Computed values

compound, symmetry, functional, result
LaSbO, C2/m, r2SCAN, E_hull 7 meV atom⁻¹; E_coh 5.57 eV per atom; density of states at the Fermi level 0.016 per eV per atom; Sommerfeld constant without mass enhancement 0.12 mJ/(mol K²); D_calc 6.43 g/cm3; formation enthalpy with spin-orbit coupling -2.471 eV per atom
V-Ru-Ga compound VRu₆Ga₅, No. 71, r2SCAN, E_hull 0.0 meV atom⁻¹; E_coh 5.14 eV per atom; density of states at the Fermi level 0.64 per eV per atom; Sommerfeld constant without mass enhancement 18.2 mJ/(mol K²); D_calc 10.37 g/cm3
sodium manganese chromium telluride Na₃Mn₂CrTe₆, No. 12, r²SCAN+rVV10, E_hull 25 meV atom⁻¹; E_coh 3.14 eV per atom; density of states at the Fermi level 0.34 per eV per atom; Sommerfeld constant without mass enhancement 9.7 mJ/(mol K²); D_calc 5.23 g/cm3; formation enthalpy with spin-orbit coupling -0.714 eV per atom
Ca-Au-Zn compound Ca₃Au₂Zn, No. 123, r2SCAN, E_hull 62 meV atom⁻¹; E_coh 3.04 eV per atom; density of states at the Fermi level 0.70 per eV per atom; Sommerfeld constant without mass enhancement 9.90 mJ/(mol K²); D_calc 6.76 g/cm3; formation enthalpy with spin-orbit coupling -0.620 eV per atom
scandium chromium aluminum carbide Sc₂Cr₄Al₃C₃, No. 15, r2SCAN, E_hull 0.0 meV atom⁻¹; E_coh 5.04 eV per atom; density of states at the Fermi level 0.30 per eV per atom; Sommerfeld constant without mass enhancement 8.5 mJ/(mol K²); D_calc 4.51 g/cm3
NaV3Br8, R-3m, r²SCAN+U+rVV10, E_hull 21 meV atom⁻¹; density of states at the Fermi level 0.34 per eV per atom; Sommerfeld constant without mass enhancement 9.6 mJ/(mol K²); D_calc 4.28 g/cm3
Zr-Cu-Al compound Zr₃Cu₃Al₂, No. 189, r2SCAN, E_hull 107 meV atom⁻¹; E_coh 4.78 eV per atom; density of states at the Fermi level 0.80 per eV per atom; Sommerfeld constant without mass enhancement 15.12 mJ/(mol K²); D_calc 6.29 g/cm3
Sc3Co2In3, P-62m, r2SCAN, E_hull 58 meV atom⁻¹; E_coh 3.96 eV per atom; density of states at the Fermi level 0.56 per eV per atom; Sommerfeld constant without mass enhancement 10.64 mJ/(mol K²); D_calc 6.45 g/cm3
Cs-In-Bi compound CsIn₂Bi₂, No. 139, r²SCAN+rVV10, E_hull 0.0 meV atom⁻¹; E_coh 2.57 eV per atom; density of states at the Fermi level 0.17 per eV per atom; Sommerfeld constant without mass enhancement 2.00 mJ/(mol K²); D_calc 6.82 g/cm3; formation enthalpy with spin-orbit coupling -0.327 eV per atom
Ca-Rh-Cu compound Ca₆RhCu₂, No. 14, r2SCAN, E_hull 81 meV atom⁻¹; E_coh 2.97 eV per atom; density of states at the Fermi level 0.57 per eV per atom; Sommerfeld constant without mass enhancement 12.15 mJ/(mol K²); D_calc 2.93 g/cm3
Y-Sc-Pt compound YSc₃Pt₄, No. 123, r2SCAN, E_hull 58 meV atom⁻¹; E_coh 6.14 eV per atom; density of states at the Fermi level 0.54 per eV per atom; Sommerfeld constant without mass enhancement 10.08 mJ/(mol K²); D_calc 11.21 g/cm3; formation enthalpy with spin-orbit coupling -1.245 eV per atom
tantalum aluminum silicide Ta₄AlSi, No. 97, r2SCAN, E_hull 45 meV atom⁻¹; E_coh 7.10 eV per atom; density of states at the Fermi level 0.57 per eV per atom; Sommerfeld constant without mass enhancement 8.10 mJ/(mol K²); D_calc 13.05 g/cm3; formation enthalpy with spin-orbit coupling -0.441 eV per atom
nickel cobalt manganese sulfide NiCoMnS₃, No. 11, r²SCAN+rVV10, E_hull 172 meV atom⁻¹; E_coh 4.30 eV per atom; density of states at the Fermi level 0.28 per eV per atom; Sommerfeld constant without mass enhancement 3.96 mJ/(mol K²); D_calc 4.43 g/cm3
Sc-Ag compound Sc₅Ag, No. 8, r2SCAN, E_hull 62 meV atom⁻¹; E_coh 3.87 eV per atom; density of states at the Fermi level 0.70 per eV per atom; Sommerfeld constant without mass enhancement 9.90 mJ/(mol K²); D_calc 3.96 g/cm3
WTe₂I, No. 59, r²SCAN+rVV10, E_hull 74 meV atom⁻¹; E_coh 3.78 eV per atom; density of states at the Fermi level 0.36 per eV per atom; Sommerfeld constant without mass enhancement 3.36 mJ/(mol K²); D_calc 7.91 g/cm3; formation enthalpy with spin-orbit coupling -0.059 eV per atom
Sr-Ni compound Sr₂Ni, No. 62, r²SCAN+rVV10, E_hull 34 meV atom⁻¹; E_coh 2.91 eV per atom; density of states at the Fermi level 0.60 per eV per atom; Sommerfeld constant without mass enhancement 4.23 mJ/(mol K²); D_calc 3.57 g/cm3
D024 TiNi₃, -, r2SCAN, E_hull 0.0 meV atom⁻¹; E_coh 5.13 eV per atom; density of states at the Fermi level 0.17 per eV per atom; Sommerfeld constant without mass enhancement 1.60 mJ/(mol K²); D_calc 8.17 g/cm3
ordered Fe₃Ge₀.₅Si₀.₅, No. 123, r2SCAN, E_hull 40 meV atom⁻¹; E_coh 4.67 eV per atom; density of states at the Fermi level 0.72 per eV per atom; Sommerfeld constant without mass enhancement 6.76 mJ/(mol K²); D_calc 7.77 g/cm3
Ca-Mn-Au-Ga compound Ca₂MnAu₄Ga₃, No. 115, r2SCAN, E_hull 42 meV atom⁻¹; E_coh 3.53 eV per atom; density of states at the Fermi level 0.42 per eV per atom; Sommerfeld constant without mass enhancement 9.8 mJ/(mol K²); D_calc 9.21 g/cm3; formation enthalpy with spin-orbit coupling -0.586 eV per atom
ordered MnFeNiGa₀.₅Al₀.₅, No. 115, r2SCAN, E_hull 112 meV atom⁻¹; E_coh 4.15 eV per atom; density of states at the Fermi level 0.58 per eV per atom; Sommerfeld constant without mass enhancement 5.44 mJ/(mol K²); D_calc 7.53 g/cm3
Mn₆O₅F₇, No. 1, r²SCAN+U, E_hull 43 meV atom⁻¹; density of states at the Fermi level 0.09 per eV per atom; Sommerfeld constant without mass enhancement 3.8 mJ/(mol K²); D_calc 4.48 g/cm3
Ti-Ta compound TiTa₃, No. 123, r2SCAN, E_hull 63 meV atom⁻¹; E_coh 7.08 eV per atom; density of states at the Fermi level 1.32 per eV per atom; Sommerfeld constant without mass enhancement 12.40 mJ/(mol K²); D_calc 13.75 g/cm3; formation enthalpy with spin-orbit coupling 0.048 eV per atom
La-Mg-In compound LaMg₃In₄, No. 123, r2SCAN, E_hull 51 meV atom⁻¹; E_coh 2.64 eV per atom; density of states at the Fermi level 0.33 per eV per atom; Sommerfeld constant without mass enhancement 6.32 mJ/(mol K²); D_calc 5.63 g/cm3
Ni4CoFeS8, F-43m, r2SCAN, E_hull 25 meV atom⁻¹; E_coh 4.19 eV per atom; density of states at the Fermi level 0.58 per eV per atom; Sommerfeld constant without mass enhancement 19.0 mJ/(mol K²); D_calc 4.59 g/cm3